Simulation summary

scheelite-type lutetium orthoarsenate / r2SCANh / formation energy -2.60 eV/atom
zinc-blende boron nitride, +2.4% uniaxial deformation along [001] / GGA-PBEsol / longitudinal speed of sound in a polycrystal 15.83 km/s / transverse speed of sound in a polycrystal 10.44 km/s / elastic Debye temperature 1876 K; vs observed: unstrained BN (cubic, zinc blende, F-43m): Debye temperature = 1730 K; unstrained BN (zinc blende, F-43m): longitudinal speed of sound = 16000 m/s (orientational average, inelastic X-ray scattering), transverse speed of sound = 10780 m/s (average calculated from measured elastic moduli)
NiIrZn2 (Fm-3m), compare: structure / PBE against the same structure / energy in PBE above the lower structure in its try's report 13 meV per atom
LiPtSb (F-43m) / r²SCAN / share of sunlight that a flat surface absorbs 23 % / plasmonic quality −ε1/ε2 at 633 nm 3.37 / reflectance at 633 nm 86 % / transmittance of daylight through a film 10 nm thick 62 % / contrast of the reflectance between polarisations at 633 nm 0 points / mean ε2 of the transitions between bands from 800 to 2500 nm 17.7